First-principles data

At the a test of r²SCAN+U's magnetic order (no splitting calculated) level, Ba3O6V in Cmc21, #36 (remark: not an altermagnet) shows a mean altermagnetic splitting in HSE06 of 0.000 eV.
According to a test of r²SCAN+U's magnetic order (no splitting calculated), alpha-MnMoO4 (remark: not an altermagnet) has a mean altermagnetic splitting in HSE06 of 0.000 eV.